Simulation summary

- Nb3Se4 in P63/m: r²SCAN electrical resistivity along the a axis at 300 K 2600 μΩ-cm, electrical resistivity along the c axis at 300 K 140 μΩ-cm
- Sc4RhIr2 in R-3m, No. 166: PBEsol with spin–orbit coupling electrical resistivity along the a axis at 300 K 26 μΩ-cm, electrical resistivity along the c axis at 300 K 20 μΩ-cm